DFT-r2SCAN gives Ti4Ca4O11 in P1, No. 1 a saturation magnetisation μ_0M_s of 0.10 T and a spin polarization ratio at the Fermi level of 75 %.